{"formula": "spinel MgRh2O4", "xc": "PET-OMat-S+D3(BJ) (machine-learned potential)", "conventional cell volume [Å³]": 629.3, "number of formula units Z": 8, "volume per atom [Å³]": 11.24}
{"formula": "Co6 Fe3 Ni2 Pd4", "sg": "No. 8", "xc": "DFT-PBEsol", "unit-cell volume (30 atoms) [Å³]": 356.3}
{"formula": "Br2 I2 Mg1 Pb1", "sg": "No. 25", "xc": "PBE+D3(BJ)", "unit cell volume (Z = 1) [Å³]": 236.0}
{"formula": "AlScSi2O7", "sg": "C2", "xc": "DFT-PBEsol", "unit-cell volume (Z = 2) [Å³]": 229.1}